Computed values

[SevenNet-l3i5 (machine-learned potential)] VFeCoZn (space group F-43m): lowest zone-center optical phonon frequency (negative if imaginary) = 120.0 cm^-1
[DFT (LDA)] TlInSe (space group C2/m), +1.5% biaxial strain in the (001) plane: D(E) averaged from about 0.2 eV below to about 0.2 eV above EF = 0.232 states/eV per atom
[r2SCAN+rVV10] CaGa2I6 (space group R3): K/μ = 1.55, vl = 2.14 km/s, shear wave velocity = 1.26 km/s, Debye-averaged speed of sound = 1.39 km/s, θ_Debye = 122 K, minimum lattice thermal conductivity κ_min = 0.22 W/m-K
[DFT-r2SCAN] MgPtGa2 (space group Cmcm): Vzz at the Mg nucleus = 2.61 ×10²¹ V/m², asymmetry parameter η of the Mg EFG tensor = 0.94, Mg quadrupolar coupling constant CQ (absolute value) = 12.6 MHz, highest zero-field quadrupole resonance frequency of the Mg nuclei = 3.36 MHz, Vzz at the Ga nucleus = 3.78 ×10²¹ V/m², asymmetry parameter η of the Ga EFG tensor = 0.24
[r2SCAN shifted to the HSE06 gap with spin–orbit coupling] CsH2I (space group Pmmn): n (E ∥ a, λ = 589 nm) = 1.71, real part of the refractive index for E ∥ b at 589 nm = 1.76, refractive index n in the crystallographic c direction at λ = 589 nm = 1.72
[DFT-r2SCAN] ScRhCuZn (space group F-43m): interband ε2 at 3 eV = 13, interband ε2 at 5 eV = 10
[r2SCAN+rVV10 shifted to the HSE06 gap] yttrium oxynitrate (space group Aem2): direct absorption onset at α = 1 μm⁻¹ = 5.18 eV, calculated optical absorption onset relative to Eg = 0.53 eV, direct absorption onset at α = 10 μm⁻¹ = 5.62 eV, direct absorption coefficient at 589 nm = 0.00 per μm, ideal solar cell efficiency η (thickness L = 0.5 μm, direct absorption) = 0.0 %
[DFT-r2SCAN] MgRhGe2 (space group Cmcm): interband ε2 at 0.5 eV = 47, interband ε2 at 0.75 eV = 33, interband ε2 at 1 eV = 22, interband ε2 at 1.25 eV = 23, interband ε2 at 1.5 eV = 27, interband ε2 at 2 eV = 21
[PET-OMAD-S+D3(BJ) (machine-learned potential)] SrAg2Te2 (space group I4/mmm) (remark: without LO-TO splitting): highest-frequency Γ mode without LO–TO splitting = 139 cm^-1
[DFT-r2SCAN] VFeCoSn (space group F-43m): interband ε2 at 3 eV = 19, interband ε2 at 5 eV = 8.5
[r2SCAN+rVV10] BiTa2S7 (space group P-1): calculated density = 6.47 g cm⁻³, E_compound − E_competing phases = 38 meV per atom, cohesive energy of the solid = 4.91 eV/atom
[DFT-r2SCAN] MoWPt4 (space group Pmmm), 1 + 1 superlattice: V/N = 15.2 Å3/atom